Computed values

HSE06 gives TiVO4 (space group C222_1) a magnetic moment of 0.2 μB/atom.
r2SCAN+U predicts that Rb3NpF8 (space group I4/mmm) has a magnetic moment of 0.2 μB/atom.
r2SCAN gives Ba5In6 (space group P-6m2) a magnetic moment of 0.1 μB/atom.
r2SCAN predicts that Ca6Sn2O (space group Fm-3m) has a magnetic moment of 0.0 μB/atom.